Simulation summary

rhombohedral CuFe2IO6 in R3, #146 by CHGNet 0.3.0 (machine-learned potential) (remark: not the ground state; without LO-TO splitting) → highest zone-center phonon frequency 661 cm⁻¹
rhombohedral Sr8SnPbO12 in R-3, #148, +2% uniaxial strain along [11-20], other dimensions held by HSE06 → theoretical smallest direct gap 3.822 eV, median energy of the optical transitions 9.790 eV